LaLuH4 (P4/mmm), periodic 1/1 multilayer; PBEsol; ⟨ρλ⟩ (orientational average) 16.71 10⁻¹⁶ Ω m²; in-plane ρ0 × λ (⊥ c) 16.55 10⁻¹⁶ Ω m²; out-of-plane (c-axis) ρλ product 17.03 10⁻¹⁶ Ω m²; Hill-averaged Poisson ratio 0.260; polycrystalline P-wave velocity 4.410 km/s; polycrystalline shear wave velocity 2.510 km/s
Mg2ScSn (P4/mmm); PBEsol; ⟨ρλ⟩ (orientational average) 16.61 10⁻¹⁶ Ω m²; in-plane ρ0 × λ (⊥ c) 15.94 10⁻¹⁶ Ω m²; out-of-plane (c-axis) ρλ product 18.14 10⁻¹⁶ Ω m²; Hill-averaged Poisson ratio 0.202; polycrystalline P-wave velocity 5.380 km/s; polycrystalline shear wave velocity 3.287 km/s
CaCu2Sn (P4/mmm); PBEsol; ⟨ρλ⟩ (orientational average) 9.042 10⁻¹⁶ Ω m²; in-plane ρ0 × λ (⊥ c) 12.69 10⁻¹⁶ Ω m²; out-of-plane (c-axis) ρλ product 5.743 10⁻¹⁶ Ω m²; Hill-averaged Poisson ratio 0.297; polycrystalline P-wave velocity 4.190 km/s; polycrystalline shear wave velocity 2.251 km/s
ZrAuAl2 (P4/mmm); PBEsol; ⟨ρλ⟩ (orientational average) 12.81 10⁻¹⁶ Ω m²; in-plane ρ0 × λ (⊥ c) 13.96 10⁻¹⁶ Ω m²; out-of-plane (c-axis) ρλ product 11.00 10⁻¹⁶ Ω m²; Hill-averaged Poisson ratio 0.275; polycrystalline P-wave velocity 5.152 km/s; polycrystalline shear wave velocity 2.869 km/s